First-principles data

formula, symmetry, theory, remark, result
CuIn2GeO6, "C2/m, no. 12", r²SCAN, -, unit-cell volume (Z = 2) 259.2 Å³
AgCoPO4, P-1, r2SCAN+U, -, unit cell volume 327.9 Å³; number of formula units Z 4
Y2In2AlN5, "R-3m, no. 166", GGA-PBEsol, -, unit cell volume (hexagonal axes) 372.0 Å³; number of formula units Z 3; volume per atom 12.40 Å³
Ag5Pt, "Pmmm, no. 47", r²SCAN, -, unit cell volume 101.0 Å³; number of atoms in the cell 6
CaIrNiSi2, "I-4m2, no. 119", vdW-DF3-opt2, -, unit cell volume (Z = 2) 159.2 Å³
NaBiMnSe3, "P2_1/m, no. 11", r2SCAN+rVV10, -, unit cell volume 326.2 Å³; number of formula units Z 2
Al4Te2SeS, "P3m1, no. 156", PET-OMat-S+D3(BJ) (machine-learned potential), -, unit-cell volume 212.1 Å³; number of formula units Z 1
InAl3AsSb3, "Amm2, no. 38", r²SCAN, -, unit cell volume 465.6 Å³; number of formula units Z 2
Ge3Si, "C2/m, no. 12", GGA-PBE, -, volume of the unit cell 366.0 Å³; number of formula units Z 4
O3-NaCoO2, R-3m, PET-OMat-S (machine-learned potential), -, cell volume (hexagonal axes) 115.4 Å³; number of formula units Z 3; volume per atom 9.617 Å³
ScBiO3, P63/mmc, MACE-MPA-0 (machine-learned potential), -, cell volume V 154.8 Å³; number of atoms in the cell 10
MgZnSn2O6, "R3, no. 146", BLYP, -, cell volume (hexagonal axes) 373.3 Å³; number of formula units Z 3; volume per atom 12.44 Å³
W2Re2MoS6Se4, "Cm, no. 8", r2SCAN+D3(BJ), -, volume of the unit cell (30 atoms) 568.2 Å³
CuPt-ordered In0.5Al0.5P, -, GGA-PBEsol, -, unit cell volume (hexagonal axes) 273.7 Å³; number of atoms in the cell 12
CdHg2ZnTe4, R3m, GGA-PBEsol, -, unit cell volume (hexagonal axes) 624.1 Å³; number of formula units Z 3
LaIn2Ge, "P4/mmm, no. 123", r²SCAN, -, conventional cell volume (Z = 1) 101.3 Å³
Hf3MoTc2Ge3, "Amm2, no. 38", GGA-PBEsol, -, volume of the conventional unit cell (Z = 2) 292.9 Å³
3C-aluminum nitride, -, GGA-PBEsol, -, cell volume V 83.99 Å³; number of atoms in the cell 8
Hf2InGe, "P4/mmm, no. 123", GGA-PBEsol, -, unit cell volume 77.08 Å³; number of atoms in the cell 4
Sr2HfTiO6, "P4/mmm, no. 123", r²SCAN, -, unit cell volume 129.1 Å³; number of formula units Z 1
AgIn5S4Se4, "P-42m, no. 111", PET-OMat-S (machine-learned potential), -, unit-cell volume (14 atoms) 401.0 Å³
K2Na2SSe, "P4mm, no. 99", GGA-PBEsol, -, cell volume V 161.0 Å³; number of formula units Z 1
Zr4TaN4, "I4/m, no. 87", GGA-PBEsol, -, unit-cell volume (18 atoms) 228.6 Å³
Nb2Co2In, "P4/mbm, no. 127", GAM, -, volume of the unit cell (10 atoms) 155.0 Å³; volume per atom 15.50 Å³
Nd3BiTe2, "Cmmm, no. 65", r2SCAN+rVV10, -, unit cell volume (Z = 4) 777.8 Å³
lithium hexafluoromanganate(IV), "Im-3, no. 204", r²SCAN, -, cell volume 1993 Å³; number of atoms in the cell 54; volume per atom 36.91 Å³
Heusler MnRu2Sn, -, SevenNet-0 (machine-learned potential), not the ground state, conventional cell volume 243.2 Å³; number of formula units Z 4
calcium polonide, "Fm-3m, no. 225", r2SCAN+D4, -, cell volume V (Z = 4) 277.1 Å³
Mo2SiSe4S2, "P2_1/c, no. 14", r²SCAN, -, unit cell volume 903.2 Å³; number of atoms in the cell 36
AlW2Mo3, Pm, EAM (force field), -, unit cell volume (6 atoms) 97.29 Å³
MgZrNi, "P-62m, no. 189", GGA-PBEsol, -, volume of the conventional unit cell (Z = 3) 151.7 Å³
Be4CuZn, "F-43m, no. 216", GGA-PBE, -, unit cell volume (Z = 4) 226.6 Å³